- monoclinic Rb4NiO4 (C2/m, #12): PET-OMat-S (machine-learned potential) incompressibility 20 GPa
- cubic EuTl3 (Pm-3m, #221): r2SCAN Fermi-level DOS projected onto Eu 5d orbitals (per eV per Eu atom) 0.68, Fermi-level DOS projected onto Eu 4f orbitals (per eV per Eu atom) 0.62, Fermi-level DOS projected onto Tl 6s orbitals (per eV per Tl atom) 0.075, Fermi-level DOS projected onto Tl 6p orbitals (per eV per Tl atom) 0.46
- monoclinic Ge2HfZrO6 (Pc, #7), 2 + 2 superlattice: ωB97X theoretical energy gap 9.53 eV
- monoclinic Hf3Rh4As4 (Pm, #6): r2SCAN average Bader volume of Hf 13.5 Å3, average Bader volume of Rh 18.1 Å3, average Bader volume of As 19.1 Å3
- triclinic C12H24MgO2 (P-1, #2): r²SCAN+rVV10 heat of formation -0.20 eV per atom
- monoclinic BiTeO4 (C2, #5), holes: HSE06 + spin-orbit coupling 300 K Seebeck coefficient when doped to 1e+18 carriers per cubic centimeter 638 μV/K, 300 K Seebeck coefficient when doped to 1e+19 carriers per cubic centimeter 440 μV/K, 300 K Seebeck coefficient when doped to 1e+20 carriers per cubic centimeter 245 μV/K, 300 K Seebeck coefficient when doped to 1e+21 carriers per cubic centimeter 74 μV/K
- triclinic C28H16Cu2F8N2O10 (P-1, #2): r²SCAN+rVV10 shifted to the HSE06 gap optical absorption edge at 1 μm⁻¹ (direct transitions only) 4.24 eV, theoretical absorption onset relative to the band gap 0.14 eV, optical absorption edge at 10 μm⁻¹ (direct transitions only) 5.68 eV, absorption coefficient at 589 nm from direct transitions 0.00 per μm, η_max of an ideal 0.5 μm thick solar cell (direct transitions only) 0.0 %
- rhombohedral Y4CuZn2Ga (R-3m, #166): r2SCAN average net Bader charge per Y atom 1.50 e, average net Bader charge per Cu atom -1.61 e, average net Bader charge per Zn atom -1.37 e, average net Bader charge per Ga atom -1.67 e